{"formula": "Ca2AlGaN2", "sg": "I-4m2", "xc": "r2SCAN meta-GGA", "unit cell volume [Å³]": 766.9, "number of formula units Z": 8}